DFT results

crystal  symmetry  method  remark  result
Ag6STeCl2  C2  PET-OMat-S (machine-learned potential)  -  volume of the conventional unit cell (20 atoms) 493.9 Å³
Hf2ZrC2  R-3m  DFT (LDA)  -  unit cell volume (hexagonal axes) 217.4 Å³; number of atoms in the cell 15; volume per atom 14.50 Å³
joegoldsteinite (manganese thiochromite)  -  r2SCAN+rVV10  not the ground state  unit-cell volume (56 atoms) 1028 Å³
PtCuNi  F-43m  DFT-PBEsol  -  unit cell volume (Z = 4) 170.4 Å³
Ta3N2S  P6_3/mmc  MS1  -  conventional cell volume 145.3 Å³; number of atoms in the cell 12; volume per atom 12.10 Å³
LiReO2F4  P-42_1m  r2SCAN+rVV10  -  unit cell volume 189.0 Å³; number of formula units Z 2
ThV2Ge2  I4/mmm  DFT-r2SCAN  -  volume of the conventional unit cell 188.4 Å³; number of formula units Z 2
Mg4MnO5  R-3m  rigid-ion Morse (force field)  -  volume of the unit cell (hexagonal axes, 30 atoms) 293.9 Å³
VIr2Te3Se3  Cm  DFT-r2SCAN  -  cell volume (Z = 2) 404.2 Å³
RhCuAl4  R-3m  DFT-PBEsol  -  unit cell volume (hexagonal axes, 18 atoms) 289.8 Å³; volume per atom 16.10 Å³
WTaCSi  R3m  DFT-r2SCAN  -  volume of the conventional unit cell (hexagonal axes) 162.6 Å³; number of formula units Z 3
Ba2SrFeO6  Fm-3m  optB88-vdW  -  volume of the unit cell (40 atoms) 606.4 Å³; volume per atom 15.16 Å³
AgGaTe2 (silver gallium ditelluride)  P2_1/c  r2SCAN+rVV10  -  unit cell volume 469.7 Å³; number of formula units Z 4
InAlO3  R-3  DFT-r2SCAN  -  unit cell volume (hexagonal axes, Z = 6) 315.8 Å³; volume per atom 10.53 Å³
K4P2O6·4H2O  Cc  DFT-r2SCAN  -  conventional cell volume (96 atoms) 1164 Å³
Ti3OsIr2Ga3  P-62m  DFT-r2SCAN  -  volume of the conventional unit cell (Z = 1) 135.3 Å³
Na2CaBe2F8  R-3m  DFT-PBEsol  -  cell volume (hexagonal axes) 432.6 Å³; number of formula units Z 3
CaH4S2Br2  C2/m  DFT-HSE06  -  cell volume V 423.4 Å³; number of atoms in the cell 18
Cu3Au-type MnPd3  -  DFT-r2SCAN  -  unit cell volume 59.40 Å³; number of formula units Z 1
TiW2N3  P6_3mc  DFT-r2SCAN  -  unit cell volume 141.9 Å³; number of formula units Z 2; volume per atom 11.83 Å³
TiMoSi2  Pmm2  DFT (LDA)  -  unit cell volume 56.25 Å³; number of formula units Z 1; volume per atom 14.06 Å³
MgSnF6 (magnesium hexafluorostannate)  Fm-3m  MS0  -  volume of the conventional unit cell 488.5 Å³; number of formula units Z 4
Cr3Sn  Pm-3n  MACE-MPA-0 (machine-learned potential)  -  volume of the unit cell (Z = 2) 110.3 Å³
PbSnSe2  Cmmm  DFT-PBEsol  -  unit cell volume 874.2 Å³; number of atoms in the cell 32